First-principles data

At the r²SCAN level, Ba2Sr2In2N (I41/amd) shows a volume scaling exponent of the magnetic moment of -1.20 and a bulk modulus (K) of 30.6 GPa. At the r2SCAN+U+rVV10 shifted to the HSE06 gap level, Tl2InVCl6 (P-1) shows a refractive index at 589 nm at 46° to the c axis of 2.19, a n (λ = 589 nm, E at 11° to a) of 2.40 and an index of refraction at 50° to the b-axis for a wavelength of 589 nm of 2.70. According to HSE06 with spin–orbit coupling, Sc2Te3 (P21/m) has an intrinsic electrical conductivity divided by the relaxation time at 300 K of 4e-05 ×10¹⁸ per Ω m s, an intrinsic electrical conductivity divided by the relaxation time at 600 K of 0.031 ×10¹⁸ per Ω m s and an intrinsic electrical conductivity divided by the relaxation time at 900 K of 0.36 ×10¹⁸ per Ω m s. According to PBEsol, Co2ZrSiGe (Cmme) ((2+2) SL) has a theoretical band gap of 0.0 eV. At the r²SCAN level, Sr3NbO6 (P21/c) shows an EFG tensor eigenvalue Vzz for Nb of -4.23 ×10²¹ V/m², an EFG asymmetry parameter η at the Nb site of 0.83, a magnitude of the Nb quadrupole coupling constant of 32.8 MHz and a highest Nb NQR frequency of 5.14 MHz. According to r2SCAN+rVV10, C10H22Cl2N2O4 (P-1) has an elastic modulus c44 of 2.7 GPa, an elastic modulus c55 of 9.2 GPa, an elastic modulus c66 of 5.7 GPa, an elastic modulus c14 of 0.8 GPa, an elastic modulus c15 of -3.0 GPa and an elastic modulus c16 of -2.9 GPa. According to DD-RSH-CAM, a Te-on-Zn antisite in ordered Cd0.5Zn0.5Te (P3m1) has a (2+/+) charge transition level above the VBM of 0.07 eV, a (2+/+) charge transition level below the CBM of 2.07 eV, a (+/0) charge transition level above the VBM of 0.41 eV, a (+/0) charge transition level below the CBM of 1.73 eV, a (0/2-) charge transition level above the VBM of 1.37 eV and a (0/2-) charge transition level below the CBM of 0.76 eV. In the lab, SeO2 (P42/mbc) shows a formation enthalpy of -225 kJ/mol (298 K). At the RPA level, SeO2 (P42/mbc) (based on the r²SCAN-rVV10 crystal structure) shows a ΔEf of -0.8 eV/atom. At the bond-order (force field) level, wurtzite CdTe (P63mc) (+0.5% uniaxial strain parallel to [0001]) shows a lowest Γ-point phonon frequency excluding acoustic modes (imaginary reported as negative) of 46.49 cm^-1. At the r2SCAN+rVV10 level, Sr3SbSe4 (I4/mmm) shows a 450 nm reflectance of 15 %, a 550 nm reflectance of 10 %, a 633 nm reflectance of 62 % and a 650 nm reflectance of 64 %. According to r²SCAN, MgTi2O5 (P21) (remark: signs depend on the cell's orientation) has a piezoelectric stress coefficient e34 of -0.03 C m⁻² and a piezoelectric stress coefficient e36 of 0.09 C m⁻². According to HSE06 with spin–orbit coupling, electrons in In3AlP4 (P-43m) has a S at carrier concentration 1e+18 cm⁻³ and T = 600 K of -336 μV K⁻¹, a S at carrier concentration 1e+19 cm⁻³ and T = 600 K of -158 μV K⁻¹ and a S at carrier concentration 1e+20 cm⁻³ and T = 600 K of -87 μV K⁻¹. According to r²SCAN, Bi2Ge2O7 (C2/m) has a theoretical lowest direct bandgap of 2.430 eV. At the r2SCAN+rVV10 level, ordered ZnSn0.5Si0.5N2 (Pc) shows an atomic volume of 12 Å^3/atom. According to r²SCAN, Ir3Zn2 (10-11) (R-3m) (9.4 Å thick film) has a density of states within about 0.2 eV of the Fermi energy of 0.824 states/eV per atom. At the a dielectric-dependent hybrid with spin–orbit coupling level, the LaAlxLu1−xO3 (x = 0.5)–SrxPb1−xSnO3 (x = 0.5) heterointerface on a (001) LaAl0.5Lu0.5O3 substrate shows an Ev(LaAl0.5Lu0.5O3) - Ev(Sr0.5Pb0.5SnO3) of -0.365 eV, a theoretical band gap of LaAl0.5Lu0.5O3 of 6.499 eV and a theoretical band gap of Sr0.5Pb0.5SnO3 of 3.372 eV. According to HSE06 with spin–orbit coupling, valence-band holes in ordered Sc2Se0.5S2.5 (C2/m) has a S at carrier concentration 1e+18 cm⁻³ and T = 600 K of 636 μV K⁻¹, a S at carrier concentration 1e+19 cm⁻³ and T = 600 K of 440 μV K⁻¹, a S at carrier concentration 1e+20 cm⁻³ and T = 600 K of 254 μV K⁻¹ and a S at carrier concentration 1e+21 cm⁻³ and T = 600 K of 103 μV K⁻¹. According to r²SCAN, a-Zr–Hf–Al–O (25.3 at.% Zr, 6.4 at.% Hf, 2 at.% Al and 66.3 at.% O) (remark: a learned potential made the glass) has a low-frequency dielectric constant of 23.934. At the GW (G0W0 from r2SCAN) level, ordered CdSe0.2S0.8 (R3m) shows a theoretical band gap of 2.0 eV. At the r²SCAN level, SrMgNiH4 (P213) shows a mean net atomic charge of Sr from Bader analysis of 1.48 e, a mean net atomic charge of Mg from Bader analysis of 1.61 e, a mean net atomic charge of Ni from Bader analysis of -0.54 e and a mean net atomic charge of H from Bader analysis of -0.64 e. According to r²SCAN, Li11TiP5 (Cm) has a CBM effective mass of 1.70 mₑ. At the r²SCAN level, DyNiGa2 (Cmcm) shows an ε2^inter(0.5 eV) of 43, an ε2^inter(0.75 eV) of 28, an ε2^inter(1 eV) of 22, an ε2^inter(1.25 eV) of 24, an ε2^inter(1.5 eV) of 29 and an ε2^inter(2 eV) of 20. At the BLYP level, Sr2NaLaIr (P4/mmm) shows a lowest Γ-point phonon frequency excluding acoustic modes (imaginary reported as negative) of 55.20 cm^-1. At the MACE-MPA-0 (machine-learned potential) level, HfZr5Ga3O3 (Cm) (remark: doubtful: it relaxed to a cell whose proportions differ from the given one's by over 8%) shows a ΔEf of -1.4 eV/atom.